Within Boltzmann equation in PET-MAD, on a structure that the potential relaxed and DFT didn't, MgSiN2 (space group Pna21) (temperature: 300) is found to have a directionally averaged lattice contribution to the thermal conductivity at 300 K (MLFF + BTE) of 48.49 W/mK, a lattice thermal conductivity along the most conductive direction at 300 K from the Boltzmann transport equation with a machine-learned potential of 49.75 W/mK, a lattice thermal conductivity along the least conductive direction at 300 K (BTE, machine-learned potential) of 46.27 W/mK, an anisotropy factor κ_lat(max)/κ_lat(min) at T = 300 K from the BTE with MLIP force constants of 1.08, a MLIP-BTE average κ_lat at 300 K with no isotope scattering of 50.53 W/mK and a mean frequency-normalised phonon linewidth at 300 K from MLIP-based Boltzmann transport of 0.50 %. Mg3Al4Rh(HPO4)4(PO4)4·8H2O (space group P1, no. 1) was studied in r2SCAN meta-GGA, where its ρ_calc equals 2.61 g cm⁻³, its formation energy with respect to competing phases equals 26 meV atom⁻¹ and its cohesive energy E_c equals 4.83 eV atom⁻¹. Within r2SCAN+rVV10, CaB5O8(OH)·H2O (space group P2_1/c, no. 14) is found to have an electron effective mass m* of 0.74 m_0. Li2CdSiO4 (space group Pnma, no. 62) (temperature: 600 K) was studied in r2SCAN meta-GGA, where its third- to second-order force ratio F_3/F_2 in percent at classical thermal displacements equals 25, its % of heat-carrying phonon scattering from 4ph processes equals 13 and its coherences' conductivity κ_C as a percentage of total lattice thermal conductivity equals 19. Sr2GeSe2S2 (space group Ama2) was studied in r2SCAN+rVV10, where its shear modulus μ equals 22.1 GPa, its Young's modulus (Y) equals 55.9 GPa, its Poisson's ratio equals 0.26, its ρ_calc equals 4.18 g cm⁻³, its bulk modulus (K) equals 38.8 GPa and its universal anisotropy index A^U equals 0.11. CuCd26Se26I (space group F-43m) was studied in HSEsol, where its calculated E_gap equals 1.11 eV. CdZn3S4 (space group Amm2, no. 38) ((001) biaxial strain, ε = -1.6%) was studied in GGA-PBEsol, where its lowest zone-center optical phonon frequency (negative if imaginary) equals 45.85 1/cm, its relative permittivity ε_r (electronic contribution, averaged over directions) equals 6.206 and its n_∞ (orientational average) equals 2.491. Nb3V (space group Fm-3m) was studied in r2SCAN meta-GGA, where its average volume per atom equals 17.2 Å3/atom.